Compound  Symmetry  Theory  Result
Hg4As5P3  P1  r²SCAN  unit cell volume 310.9 Å³; number of formula units Z 1
Cu12ZrV4Se16  I-43m  r²SCAN  volume of the unit cell (66 atoms) 1439 Å³
RaBiO2I  I4_1/amd  r2SCAN+rVV10  unit cell volume (40 atoms) 1047 Å³; volume per atom 26.18 Å³
SnP2Se6  R3  HSE  unit-cell volume (hexagonal axes) 798.9 Å³; number of formula units Z 3
Pb2SnTiSe6  Pmm2  GGA-PBE  unit-cell volume (10 atoms) 306.0 Å³
roquesite (CuInS2)  -  MACE-MPA-0+D3(BJ) (machine-learned potential)  cell volume V 337.3 Å³; number of formula units Z 4
TiNiGe  Pnma  GGA-PBEsol  unit cell volume 162.1 Å³; number of atoms in the cell 12; volume per atom 13.51 Å³
BaSrCa2Zn  P4/mmm  GGA-PBEsol  cell volume (Z = 1) 212.8 Å³; volume per atom 42.57 Å³